## hexagonal Bi2GaHf3Zr3 (space group P-62m, hexagonal)
r²SCAN results
L* value: 76
color coordinate a*: 4
colour coordinate b*: 11
C*: 12

## Bi6Ti3WO18 (space group P1)
G₀W₀@r2SCAN (with r2SCAN's spin-orbit coupling added) results
calculated G0W0+SOC direct band gap: 3.88 eV
calculated difference between the direct and fundamental band gaps (G0W0+SOC): 0.08 eV